Task: estimate the r²SCAN result for K₃Ag₃N₂ (R3̄m).
Answer: unit cell volume (hexagonal axes, 24 atoms) 515.8 Å³ and volume per atom 21.49 Å³

Task: estimate the r2SCAN+rVV10 result for BaInS₂Cl (Pmc2₁).
Answer: volume of the conventional unit cell (10 atoms) 275.9 Å³ and volume per atom 27.59 Å³

Q: What does PET-OMat-S (machine-learned potential) give for La₃Sn (Pm3̄m)?
A: The volume of the conventional unit cell is 128.2 Å³ and the number of atoms in the cell is 4.

Task: estimate the r²SCAN result for TiPt₃ (P6₃/mmc).
Answer: unit cell volume (Z = 2) 120.6 Å³ and volume per atom 15.07 Å³

Task: estimate the PBEsol result for CsRbLi₂Te₂ (P4mm).
Answer: conventional cell volume 196.5 Å³ and number of atoms in the cell 6

Task: estimate the PET-OMAD-S+D3(BJ) (machine-learned potential) result for RbScPH (P6₃mc).
Answer: unit cell volume 192.3 Å³ and number of formula units Z 2

Q: What does r2SCAN+U give for Ca2Cu6Pt7AuO24 (P-1)?
A: The volume of the conventional unit cell is 423.2 Å³ and the number of formula units Z is 1.

Task: estimate the r2SCAN+D4 result for BiMg2VO6 (Pnma).
Answer: volume of the unit cell (Z = 4) 522.0 Å³

Q: What does r²SCAN give for C49 TiSi2 (Cmcm)?
A: The unit cell volume (Z = 4) is 170.6 Å³.

Task: estimate the r²SCAN result for BaTaO₃ (Pm3̄m).
Answer: unit cell volume (Z = 1) 68.50 Å³

Q: What does PBEsol+D3 give for CaAl2Ge2O8 (P-3)?
A: The volume of the conventional unit cell is 176.6 Å³ and the number of formula units Z is 1.

Q: What does r2SCAN+rVV10 give for Cs₂Mn₄Se₅ (I4/m)?
A: The unit-cell volume is 1296 Å³, the number of atoms in the cell is 44 and the volume per atom is 29.45 Å³.

Q: What does PBEsol give for brookite TiO₂?
A: The unit cell volume (Z = 8) is 256.7 Å³ and the volume per atom is 10.70 Å³.

Q: What does r²SCAN give for L12 Fe₃Ga?
A: The unit cell volume is 48.27 Å³ and the number of atoms in the cell is 4.

Task: estimate the PBE+D3 result for MgZnO₂ (R3̄m).
Answer: unit cell volume (hexagonal axes) 116.6 Å³ and number of formula units Z 3

Task: estimate the PBEsol result for ScPtGa (P6̄m2).
Answer: volume of the conventional unit cell (3 atoms) 50.08 Å³

Q: What does SCAN give for CsNa₂As (Fm3̄m)?
A: The unit-cell volume is 456.5 Å³, the number of formula units Z is 4 and the volume per atom is 28.53 Å³.

Q: What does r²SCAN give for Hf₄Si₃Ge (P2/m)?
A: The cell volume is 143.0 Å³ and the number of formula units Z is 1.

Q: What does PET-OMat-S (machine-learned potential) give for KI (Pm-3m)?
A: The unit-cell volume (Z = 1) is 82.16 Å³.

Q: What does SevenNet-0 (machine-learned potential) give for NaNbWO6 (R3)?
A: The cell volume V (hexagonal axes, Z = 3) is 361.6 Å³.

Q: What does SevenNet-0 (machine-learned potential) give for MgLuPdAg (F4̄3m)?
A: The conventional cell volume is 313.1 Å³, the number of atoms in the cell is 16 and the volume per atom is 19.57 Å³.

Task: estimate the SCAN result for RuPdNi₂Si₂ (P4mm).
Answer: conventional cell volume 72.25 Å³, number of formula units Z 1 and volume per atom 12.04 Å³

Q: What does LDA give for Cs₄Ba₃Na₅ (Amm2)?
A: The cell volume is 1337 Å³, the number of formula units Z is 2 and the volume per atom is 55.71 Å³.

Q: What does r²SCAN give for SrNdGaO₄ (Pnma)?
A: The unit cell volume is 449.7 Å³ and the number of formula units Z is 4.